Simulation summary

compound  symmetry  functional  result
Al3V3O8  R3m  DFT-r2SCAN  cell volume V (hexagonal axes, 42 atoms) 408.7 Å³; volume per atom 9.730 Å³
TiIr7  Fm-3m  DFT-HSE06  cell volume V 449.2 Å³; number of atoms in the cell 32
magnesium ruthenium oxide (Mg3RuO5)  Cmme  DFT-r2SCAN  volume of the conventional unit cell (Z = 16) 1515 Å³
In3PAs2  I-4m2  PET-MAD-S 1.6 (machine-learned potential)  volume of the unit cell 329.9 Å³; number of atoms in the cell 12
intermetallic Ir2SnPb7  Cm  DFT-PBEsol  cell volume 511.6 Å³; number of atoms in the cell 20
tungsten molybdenum nitride (W3Mo5N8)  P3m1  DFT-PBEsol  unit cell volume 158.0 Å³; number of atoms in the cell 16
intermetallic HfTa2W4  C2/m  DFT-r2SCAN  volume of the unit cell 238.4 Å³; number of formula units Z 2
intermetallic Ca2Mg3In2  P-1  DFT-HSE06  unit cell volume (7 atoms) 192.7 Å³; volume per atom 27.53 Å³
BiIn17Al6O36  P1  DFT-r2SCAN  unit cell volume 718.2 Å³; number of formula units Z 1; volume per atom 11.97 Å³
TiSiP  P4/nmm  DFT-PBEsol  volume of the unit cell (Z = 2) 86.20 Å³
potassium lanthanum tin oxide (KLaSn2O6)  I-42m  DFT-PBEsol  cell volume V (Z = 2) 264.8 Å³; volume per atom 13.24 Å³
holmium iron boride (HoFe4B)  P6/mmm  r2SCAN+rVV10  conventional cell volume 153.8 Å³; number of atoms in the cell 12; volume per atom 12.82 Å³
magnesium scandium sulfide (MgSc2S4)  R-3m  rev-vdW-DF2  unit cell volume (hexagonal axes) 492.7 Å³; number of formula units Z 3
potassium niobium selenide (KNbSe2)  P6_3/mmc  DFT-r2SCAN  volume of the conventional unit cell 183.6 Å³; number of atoms in the cell 8
potassium terbium copper fluoride (KTbCu2F8)  I422  DFT-r2SCAN  unit cell volume 327.4 Å³; number of formula units Z 2
cadmium mercury zinc sulfide (CdHgZnS3)  Imm2  DFT-PBE  volume of the unit cell (12 atoms) 292.9 Å³
titanium tantalum tungsten nitride (TiTa2WN4)  P-6m2  DFT-r2SCAN  unit cell volume (8 atoms) 82.96 Å³
C20H20N4  P-1  r2SCAN+rVV10  unit cell volume (44 atoms) 396.0 Å³
HfMoCN  P-6  r2SCAN+SOC  unit cell volume 143.1 Å³; number of atoms in the cell 12; volume per atom 11.93 Å³
Ga5P3As2  R3m  r2SCAN+D4  volume of the unit cell (hexagonal axes) 628.9 Å³; number of formula units Z 3
cesium lithium aluminum iodide (Cs2LiAlI6)  P4/mmm  MACE-MPA-0 (machine-learned potential)  unit-cell volume 419.3 Å³; number of formula units Z 1; volume per atom 41.93 Å³
rhenium boride (ReB3)  R-3m  PET-MAD-S 1.6 (machine-learned potential)  volume of the unit cell (hexagonal axes, Z = 6) 214.6 Å³
scandium gallium aluminum nitride (ScGa2Al3N6)  Cm  DFT-PBEsol  unit cell volume (24 atoms) 271.5 Å³; volume per atom 11.31 Å³
In3GaSe3S  P3m1  vdW-DF-cx  conventional cell volume 220.0 Å³; number of formula units Z 1; volume per atom 27.50 Å³